Calculations on dehydrated K-natrolite (K2Al2Si3O10) with r2SCAN meta-GGA yield a field gradient Vzz (K) of 1.79 ×10²¹ V/m², a field gradient's asymmetry (K) of 0.59, a quadrupole coupling size (K) of 2.61 MHz, a highest NQR line (K) of 1.38 MHz, a field gradient Vzz (Al) of 0.64 ×10²¹ V/m² and a field gradient's asymmetry (Al) of 0.93.